When barium gold tin sulfide (BaAu2SnS4) (C2221, #20) is calculated with r2SCAN+rVV10 with HSE06 band edges, the p type limit above valence band is -0.79 eV and the n type limit below conduction band is 0.35 eV.
We ran r2SCAN+rVV10 with HSE06 band edges on AgBi2Se3Cl (P21/m) and found that its p type limit above valence band is 0.28 eV and its n type limit below conduction band is 0.22 eV.
We ran r2SCAN with HSE06 band edges on ZnP2S6 (C2/c, #15) and found that its p type limit above valence band is 0.47 eV and its n type limit below conduction band is 1.31 eV.
We ran r2SCAN with HSE06 band edges on CaGa2O4 (Pna21) and found that its p type limit above valence band is 1.28 eV and its n type limit below conduction band is -0.16 eV.
When lithium ditungstate (P-1, #2) is calculated with r2SCAN with HSE06 band edges, the p type limit above valence band is 2.23 eV.
We ran r2SCAN with HSE06 band edges on Li4SrP2 (R-3m) and found that its p type limit above valence band is -0.29 eV and its n type limit below conduction band is -0.65 eV.
We ran r2SCAN with HSE06 band edges on silver zinc vanadium oxide (AgZnVO4) (I-4, #82) and found that its p type limit above valence band is 1.60 eV and its n type limit below conduction band is 1.39 eV.
When K4Ru2OCl10 (I4/mmm) is calculated with r2SCAN+rVV10 with HSE06 band edges (remark: only lower bounds), the p type limit above valence band is 0.70 eV and the n type limit below conduction band is -0.68 eV.
When magnesium heptaboride (Imma, #74) is calculated with r2SCAN with HSE06 band edges, the p type limit above valence band is 0.06 eV and the n type limit below conduction band is 0.25 eV.
We ran r2SCAN+rVV10 with HSE06 band edges on Ba2GeAs2 (P21/c, #14) (remark: only lower bounds) and found that its p type limit above valence band is -0.59 eV and its n type limit below conduction band is -0.36 eV.
We ran r2SCAN+rVV10 with HSE06 band edges on cesium lithium scandium chloride (Cs2LiScCl6) (R-3m, #166) (remark: only lower bounds) and found that its p type limit above valence band is 0.37 eV and its n type limit below conduction band is 0.12 eV.
When ZnMg2Se2S (Cmc21, #36) is calculated with r2SCAN with HSE06 band edges, the p type limit above valence band is 0.15 eV and the n type limit below conduction band is 0.07 eV.